First-principles data

At the PET-MAD-S 1.6 (machine-learned potential) level, tetragonal CdZnSe2 (P-4m2) shows a conventional cell volume of 102.5 Å³ and a number of formula units Z of 1. According to GFN1-xTB (tight binding), SnSi (Cm) has a volume of the conventional unit cell of 322.9 Å³, a number of formula units Z of 6 and a volume per atom of 26.91 Å³. According to r2SCAN, monoclinic ordered In0.25Al0.75As (P2/m) has a volume of the unit cell of 155.7 Å³, a number of atoms in the cell of 8 and a volume per atom of 19.47 Å³. According to r2SCAN, tetragonal Ti6TaRe2 (I4/mmm) has a unit cell volume (Z = 2) of 297.4 Å³ and a volume per atom of 16.52 Å³. At the r2SCAN+rVV10 level, orthorhombic ScUS3 (Cmcm) shows a cell volume (Z = 4) of 418.2 Å³ and a volume per atom of 20.91 Å³. At the PBEsol level, TiMoIrSi3 (Amm2) shows a unit cell volume (12 atoms) of 167.7 Å³. According to LDA, orthorhombic NaAlTe2 (Amm2) has a unit cell volume (8 atoms) of 216.6 Å³ and a volume per atom of 27.07 Å³. At the r2SCAN level, rhombohedral Ca5CdSn3 (R-3m) shows a volume of the conventional unit cell (hexagonal axes) of 1658 Å³, a number of atoms in the cell of 54 and a volume per atom of 30.70 Å³. According to r2SCAN+rVV10, rhombohedral CrVO3 (R-3) has a conventional cell volume (hexagonal axes, Z = 6) of 291.6 Å³. At the r2SCAN level, Zr4As2O13 (C2) shows a unit cell volume (Z = 2) of 546.4 Å³ and a volume per atom of 14.38 Å³. According to r2SCAN, monoclinic TaMo3Ir8Co4 (Cm) has a unit cell volume (32 atoms) of 434.9 Å³ and a volume per atom of 13.59 Å³. According to r2SCAN, orthorhombic Ba2VN3 (Cmce) has a conventional cell volume (Z = 8) of 885.6 Å³ and a volume per atom of 18.45 Å³. According to PBE+SOC, orthorhombic SrTiO3 (Amm2) has a volume of the conventional unit cell (10 atoms) of 122.8 Å³. At the r2SCAN level, trigonal GeSi7C8 (P3m1) shows a cell volume V of 168.3 Å³ and a number of formula units Z of 1. At the HSE06 level, Cs2LiBiO3 (P21/m) shows a unit cell volume of 357.1 Å³ and a number of formula units Z of 2. At the PET-OMat-S (machine-learned potential) level, hexagonal MgLaPd (P-62m) shows a cell volume V of 218.4 Å³ and a number of formula units Z of 3. According to r2SCAN, vacancy-ordered double perovskite Cs2ZrBr6 (Fm-3m) has a unit-cell volume of 1329 Å³ and a number of formula units Z of 4. At the r2SCAN level, hexagonal ZrTiVMn3 (P6_3mc) shows a cell volume V (12 atoms) of 183.6 Å³. According to PBEsol, cubic spinel CdIn2O4 has a volume of the unit cell (Z = 8) of 774.0 Å³. At the r2SCAN+U level, BaMnCrO6 (P21/m) shows a unit cell volume of 255.6 Å³ and a number of atoms in the cell of 18. According to r2SCAN, monoclinic Cs5BiCrO3 (P2_1/m) has a unit cell volume (20 atoms) of 751.6 Å³ and a volume per atom of 37.58 Å³. According to PET-OMat-S (machine-learned potential), tetragonal CoPtNi2 (I4/mmm) has a cell volume of 97.05 Å³, a number of atoms in the cell of 8 and a volume per atom of 12.13 Å³. At the MACE-MPA-0 (machine-learned potential) level, monoclinic ordered Sn0.4Ge0.6S0.2Se0.8 (Cm) shows a unit cell volume of 494.3 Å³ and a number of atoms in the cell of 20. At the PET-OMAD-S (machine-learned potential) level, tetragonal ordered Rb0.5K0.5MgSb (P4mm) shows a unit cell volume of 192.8 Å³ and a number of atoms in the cell of 6.